Computed values

Calculations on H1 Na1 Sb2 Sr3 in Immm, orthorhombic with r²SCAN+rVV10 yield an electrons per atom (filled shells, Sb 5s) of 1.8, a band centre from the valence band top (filled shells, Sb 5s) of -8.07 eV, an electrons per atom (filled shells, Sb 5p) of 5.0, a band centre from the valence band top (filled shells, Sb 5p) of -1.19 eV, an electrons per atom (filled shells, H 1s) of 1.6 and a band centre from the valence band top (filled shells, H 1s) of -3.76 eV.

With r²SCAN+rVV10, we obtain for Cl1 K1 Se2 U1 in P21/m, monoclinic a mean Bader charge (K) of 0.84 e, a mean Bader charge (U) of 2.04 e, a mean Bader charge (Se) of -1.09 e and a mean Bader charge (Cl) of -0.71 e.